When PtVO4 in I41md is calculated with DFT-HSE06, the magnetic moment is 0.00 μB/formula unit.